Simulation summary

KTi(CN2)2 in P-3m1, double counting: fixed, bands: r2scan, kelvin: 600
functional: r2SCAN+DMFT at 600 K with a fixed double counting
magnetic-ion contribution to the states at the poorer edge of the DMFT gap (0 if there is no gap or a wide band sets it): 89 %

YFe2B2 in I4/mmm, double counting: fixed, bands: r2scan, kelvin: 600
functional: r2SCAN+DMFT at 600 K with a fixed double counting
magnetic-ion contribution to the states at the poorer edge of the DMFT gap (0 if there is no gap or a wide band sets it): 0.00 %

1T-titanium diselenide
functional: PBEsol+DMFT at 600 K with a fixed double counting
magnetic-ion contribution to the states at the poorer edge of the DMFT gap (0 if there is no gap or a wide band sets it): 0.00 %

Mn3Co4Ge6 in Cmm2
functional: r2SCAN+DMFT at 600 K with a fixed double counting
magnetic-ion contribution to the states at the poorer edge of the DMFT gap (0 if there is no gap or a wide band sets it): 0.00 %
average long-lived magnetic moment of the Mn atoms from DMFT: 2.48 μ_B

Fe3Al3Ge4 in Im-3m, double counting: fixed, bands: pbesol, kelvin: 600
functional: PBEsol+DMFT at 600 K with a fixed double counting
magnetic-ion contribution to the states at the poorer edge of the DMFT gap (0 if there is no gap or a wide band sets it): 0.00 %

MnNiAl2 in P4/mmm
functional: PBEsol+DMFT at 600 K with a fixed double counting
magnetic-ion contribution to the states at the poorer edge of the DMFT gap (0 if there is no gap or a wide band sets it): 0.00 %

Fe2Co3Sn in P4/nmm
functional: PBEsol+DMFT at 600 K with a fixed double counting
magnetic-ion contribution to the states at the poorer edge of the DMFT gap (0 if there is no gap or a wide band sets it): 0.00 %
average long-lived magnetic moment of the Fe atoms from DMFT: 2.58 μ_B

La3MnN5 in I4/mcm, double counting: fixed, bands: r2scan, kelvin: 600
functional: r2SCAN+DMFT at 600 K with a fixed double counting
magnetic-ion contribution to the states at the poorer edge of the DMFT gap (0 if there is no gap or a wide band sets it): 0.00 %

BaRh5P3 in Cmcm
functional: r2SCAN+DMFT at 600 K with a fixed double counting
magnetic-ion contribution to the states at the poorer edge of the DMFT gap (0 if there is no gap or a wide band sets it): 0.00 %

CrTaMo4Te6 in Pm, double counting: fixed, bands: r2scan, kelvin: 600
functional: r2SCAN+DMFT at 600 K with a fixed double counting
magnetic-ion contribution to the states at the poorer edge of the DMFT gap (0 if there is no gap or a wide band sets it): 0.00 %

TaFeB in P-62m, double counting: fixed, kelvin: 600
functional: r2SCAN+DMFT at 600 K with a fixed double counting
magnetic-ion contribution to the states at the poorer edge of the DMFT gap (0 if there is no gap or a wide band sets it): 0.00 %

Rh2Al5 in P63/mmc
functional: PBEsol+DMFT at 600 K with a fixed double counting
magnetic-ion contribution to the states at the poorer edge of the DMFT gap (0 if there is no gap or a wide band sets it): 0.00 %